Compound  Space group  Theory  λ (r2SCAN, 0.1 holes/atom)  r2SCAN logarithmically averaged phonon energy ħω_log at a doping of 0.1 holes per atom [meV]  Superconducting T_c from an anisotropic r2SCAN calculation at a hole concentration of 0.1 per atom [K]  Superconducting critical temperature T_c at a hole concentration of 0.1 per atom in r2SCAN [K]
Cu2CdGeTe2S2  C2  r2SCAN  0.29  11.1  0.0  0.0